Computed values

r²SCAN+rVV10 predicts that CdPtF6 [R-3] has a unit cell volume (hexagonal axes) of 318.9 Å³ and a number of atoms in the cell of 24.

r2SCAN gives VCrC [P-31m] a unit cell volume of 183.8 Å³ and a number of formula units Z of 6.

PET-MAD-S 1.6 (machine-learned potential) gives TiRu6Al5 [Cmmm] a unit cell volume of 322.9 Å³ and a number of formula units Z of 2.

SevenNet-0 (machine-learned potential) predicts that MgScGaC2 [P-4m2] has a unit cell volume (5 atoms) of 74.41 Å³.

r²SCAN0+SOC predicts that BeHg3S4 [I-42m] has a unit cell volume (16 atoms) of 350.1 Å³ and a volume per atom of 21.88 Å³.

HSEsol predicts that Nb4CN2 [I-4m2] has a unit cell volume of 164.2 Å³ and a number of formula units Z of 2.

r2SCAN gives Cu6Ga4S9 [P1] a unit cell volume (Z = 1) of 343.1 Å³.

r2SCAN predicts that RaOs4Sb12 [Im-3] has a unit cell volume of 836.1 Å³, a number of formula units Z of 2 and a volume per atom of 24.59 Å³.

r²SCAN+rVV10 predicts that NbRhCu4 [F-43m] has a unit cell volume of 300.7 Å³ and a number of formula units Z of 4.

r2SCAN predicts that Co7Pt3 [C2/m] has a unit cell volume of 248.8 Å³ and a number of formula units Z of 2.

MACE-MPA-0 (machine-learned potential) predicts that NaCrO2 (sodium chromium oxide) [C2/m] has a unit cell volume (8 atoms) of 87.04 Å³.

MACE-MPA-0 (machine-learned potential) predicts that LiGaS2 (lithium gallium disulfide) [I-42d] has a unit cell volume (16 atoms) of 329.3 Å³ and a volume per atom of 20.58 Å³.

r²SCAN+U+rVV10 gives FeTiI4 [P-1] a unit cell volume (6 atoms) of 199.7 Å³ and a volume per atom of 33.28 Å³.

r2SCAN predicts that CaMgTl2Cl6 [R-3] has a unit cell volume (hexagonal axes) of 810.8 Å³ and a number of formula units Z of 3.

EAM (force field) predicts that B2 CoAl [Pm-3m] has a unit cell volume of 26.15 Å³ and a number of formula units Z of 1.

PBE+D3(BJ) gives TiSnTe4 [P3m1] a unit cell volume of 170.9 Å³, a number of atoms in the cell of 6 and a volume per atom of 28.48 Å³.

LDA gives MoWRh6Al4 [I4/mmm] a unit cell volume of 318.8 Å³, a number of formula units Z of 2 and a volume per atom of 13.28 Å³.

PBEsol predicts that rock-salt zirconium(III) nitride [Fm-3m] has a unit cell volume of 95.18 Å³ and a number of atoms in the cell of 8.

PET-OMat-S (machine-learned potential) predicts that La2Pt3AuSn2Si2 [C2] has a unit cell volume of 437.7 Å³ and a number of atoms in the cell of 20.

LAK predicts that SiO2 [P6222] has a unit cell volume of 122.2 Å³ and a number of atoms in the cell of 9.

MACE-MPA-0 (machine-learned potential) predicts that Ge3SiO8 [P2/m] has a unit cell volume of 111.5 Å³ and a number of formula units Z of 1.

PBE+D3(BJ) gives AuGaS2 [P-6m2] a unit cell volume of 185.2 Å³ and a number of formula units Z of 2.

r²SCAN+U predicts that NiCr2O4 (nickel(II) chromite) [P2/m] has a unit cell volume of 70.56 Å³, a number of atoms in the cell of 7 and a volume per atom of 10.08 Å³.

HSE06+D3(BJ) gives Mo3PtS7Te [P3m1] a unit cell volume of 212.1 Å³ and a number of atoms in the cell of 12.